First-principles data

DFT (r2SCAN) run on Sm₂HfN₃ (P2₁/m) finished: conventional cell volume = 171.2 Å³, number of atoms in the cell = 12, volume per atom = 14.27 Å³
SevenNet-0+D3(BJ) (machine-learned potential) run on Li₄SrSe₂Br₂ (P4/mmm) finished: conventional cell volume = 216.5 Å³, number of formula units Z = 1
r2SCAN+rVV10 run on SnPbTe₂ (P4/mmm) finished: conventional cell volume = 131.9 Å³, number of formula units Z = 1
DFT-PBEsol run on RuPS (P2₁/c) finished: conventional cell volume (Z = 4) = 176.4 Å³
MACE-MPA-0 (machine-learned potential) run on Ti₂Pt₂GeSi (R3m) finished: conventional cell volume (hexagonal axes) = 631.5 Å³, number of formula units Z = 6
hybrid DFT (HSE06) run on Sc₃InO (Pm3̄m) finished: conventional cell volume = 87.25 Å³, number of atoms in the cell = 5
revPBE run on CsCl-type TiNi finished: conventional cell volume (2 atoms) = 27.82 Å³
r2SCANh run on Hg6Se4TeS (Cm) finished: conventional cell volume (Z = 2) = 709.8 Å³, volume per atom = 29.58 Å³
DFT (r2SCAN) run on orthorhombic perovskite PrInO₃ finished: conventional cell volume = 277.0 Å³, number of formula units Z = 4
GFN1-xTB (tight binding) run on Ga₄AsP₃ (P4̄3m) finished: conventional cell volume = 182.8 Å³, number of formula units Z = 1
MACE-MPA-0 (machine-learned potential) run on Dy6Al2O (Fm-3m) finished: conventional cell volume = 888.9 Å³, number of atoms in the cell = 36, volume per atom = 24.69 Å³
r2SCAN+rVV10 run on Ni₄AlPSe₄ (R3m) finished: conventional cell volume (hexagonal axes, Z = 3) = 517.5 Å³
LAK run on InGaAlSb₃ (P3m1) finished: conventional cell volume (6 atoms) = 197.6 Å³, volume per atom = 32.94 Å³
vdW-DF3-opt2 run on TaTe₂ (P6₃mc) finished: conventional cell volume = 316.1 Å³, number of atoms in the cell = 12
DFT-PBEsol run on ZnLuAlS₄ (I4̄) finished: conventional cell volume = 292.7 Å³, number of atoms in the cell = 14
r2SCAN+D3(BJ)-ATM+SOC run on La₂ZrTaGe₂ (Immm) finished: conventional cell volume (Z = 2) = 289.6 Å³, volume per atom = 24.13 Å³
hybrid DFT (HSE06) run on Pt₂SnGeSe₂ (P2₁) finished: conventional cell volume = 233.9 Å³, number of formula units Z = 2
vdW-DF-cx run on WMoTe4 (Cm) finished: conventional cell volume = 299.0 Å³, number of formula units Z = 2
DFT-PBEsol run on GaAl3PSb3 (Cm) finished: conventional cell volume = 427.2 Å³, number of formula units Z = 2
DFT-PBEsol run on Ca4GeS5 (I4) finished: conventional cell volume (Z = 2) = 440.6 Å³
DFT (r2SCAN) run on LaGdO₃ (Pna2₁) finished: conventional cell volume (20 atoms) = 316.2 Å³, volume per atom = 15.81 Å³
DFT-PBEsol run on MnP-type PdGe (Pnma) finished: conventional cell volume (8 atoms) = 130.4 Å³
hybrid DFT (HSE06) run on V₂CrRu₉ (P4/mmm) finished: conventional cell volume = 157.0 Å³, number of formula units Z = 1
HSEsol run on Ba₂YO₃F (P4/nmm) finished: conventional cell volume (Z = 2) = 252.2 Å³